NaScCuAgCl6 (R3) by BEEF-vdW => cell volume (hexagonal axes, Z = 3) 739.6 Å³, volume per atom 24.65 Å³
Sc5Nb (Cmmm) by DFT (r2SCAN) => volume of the conventional unit cell 279.5 Å³, number of formula units Z 2
Ti2TaMo5 (P42/mmc) by DFT-PBEsol => volume of the unit cell 248.3 Å³, number of atoms in the cell 16
CdHg2SeTe2 (Imm2) by DFT-PBEsol => volume of the unit cell 388.4 Å³, number of atoms in the cell 12
In2MoO5 (P21/c, No. 14) by DFT (r2SCAN) => cell volume V 383.4 Å³, number of formula units Z 4
K3BrCl2F6 (C2/m, No. 12) by DFT (r2SCAN) => unit-cell volume (Z = 2) 556.4 Å³
NaLaS2 (I41/amd, No. 141) by DFT-PBEsol => cell volume 396.2 Å³, number of atoms in the cell 16, volume per atom 24.76 Å³
NaBeVS3 (Cmcm, No. 63) by DFT (r2SCAN) => unit cell volume (Z = 4) 423.4 Å³
BaSrCdSb2 (Cmc21, No. 36) by hybrid DFT (HSE06) => volume of the unit cell (Z = 4) 714.2 Å³, volume per atom 35.71 Å³
Au2PdSn (I-4m2, No. 119) by TM => cell volume V (8 atoms) 139.2 Å³, volume per atom 17.40 Å³
CaZrN2 (R-3m, No. 166) by DFT (r2SCAN) => conventional cell volume (hexagonal axes, Z = 3) 159.4 Å³
AsAlNSb (R3m, No. 160) by DFT-PBEsol => cell volume (hexagonal axes) 242.2 Å³, number of atoms in the cell 12
Li2HfI6 (R-3, No. 148) by r²SCAN+D3(BJ) => conventional cell volume (hexagonal axes) 919.1 Å³, number of formula units Z 3
LiBiF6 (R-3, No. 148) by PET-OMat-S (machine-learned potential) => unit-cell volume (hexagonal axes, 24 atoms) 361.2 Å³, volume per atom 15.05 Å³
WMo2Cr (F-43m, No. 216) by hybrid DFT (HSE06) => cell volume (16 atoms) 232.1 Å³
chalcopyrite AgAlSe2 by DFT (r2SCAN) => unit cell volume (16 atoms) 393.1 Å³, volume per atom 24.57 Å³
MgHg3Te4 (P-4m2, No. 115) by WC => unit cell volume (8 atoms) 275.6 Å³
LiGaGeSe4 (I-4) by r²SCAN+rVV10 => unit cell volume (14 atoms) 336.8 Å³, volume per atom 24.06 Å³
SbTeCl (Pnma, No. 62) by r²SCAN+rVV10 => cell volume (Z = 4) 359.0 Å³
TaSn2S4Se2 (C2/m) by r²SCAN+rVV10 => unit-cell volume 423.3 Å³, number of formula units Z 2, volume per atom 23.52 Å³
Hf3S3Se2Te (P3m1, No. 156) by r²SCAN+D3(BJ)-ATM => unit cell volume (9 atoms) 223.6 Å³, volume per atom 24.85 Å³
Li2MgZrSe4 (P2/m, No. 10) by PET-OMAD-S+D3(BJ) (machine-learned potential) => unit cell volume (Z = 1) 151.2 Å³
LaCuOSe (P4/nmm) by optB88-vdW => cell volume V (8 atoms) 146.2 Å³
W4TeS7 (R3m, No. 160) by rev-vdW-DF2 => cell volume V (hexagonal axes) 691.3 Å³, number of atoms in the cell 36
HgZn2SSe2 (Cm, No. 8) by PET-MAD-S 1.6 (machine-learned potential) => cell volume 283.7 Å³, number of atoms in the cell 12
LiCaAl(OH)6 (R3) by r²SCAN+rVV10 => unit cell volume (hexagonal axes) 356.8 Å³, number of formula units Z 3
Ca2SiSe5 (Cm) by hybrid DFT (HSE06) => unit cell volume (Z = 2) 427.5 Å³
Ga5PAs3Sb (Cm) by DFT (r2SCAN) => unit cell volume 466.6 Å³, number of formula units Z 2
Zn2SeTe (P3m1, No. 156) by DFT-PBEsol => volume of the unit cell 100.4 Å³, number of atoms in the cell 4
CdO (P63/mmc, No. 194) by MACE-MPA-0 (machine-learned potential) => unit cell volume 64.29 Å³, number of atoms in the cell 4
LiC (P63/mmc, No. 194) by DFT-PBE => unit-cell volume (4 atoms) 47.03 Å³
YNi2B2C (I4/mmm, No. 139) by DFT-PBE => unit cell volume 130.8 Å³, number of formula units Z 2